| Crystal | Symmetry | Case | Method | Site-averaged isomer shift δIS (rel. to Ir metal) [mm/s] |
|---|---|---|---|---|
| BaIr4Ga6 | P-6m2, hexagonal | 193Ir Mössbauer spectrum | DFT-r2SCAN | 0.47 |
| TiIrAl | P-62m, hexagonal | 193Ir Mössbauer spectrum | DFT-r2SCAN | 1.04 |
| Ir3Au2In8 | Cmmm, orthorhombic | 193Ir Mössbauer spectrum | DFT-r2SCAN | -1.08 |
| TiRhIr4 | Cmmm, orthorhombic | 193Ir Mössbauer spectrum | DFT-r2SCAN | 0.52 |
| ordered IrGa0.8Al0.2 | P4/mmm, tetragonal | 193Ir Mössbauer spectrum | DFT-r2SCAN | -1.07 |
| IrAlSi | Amm2, orthorhombic | 193Ir Mössbauer spectrum | DFT-r2SCAN | 0.94 |
| Nb2RuIr5 | Pbam, orthorhombic | 193Ir Mössbauer spectrum | DFT-r2SCAN | 0.73 |
| Co7Ir3 | C2/m | 193Ir Mössbauer spectrum | DFT-r2SCAN | 0.60 |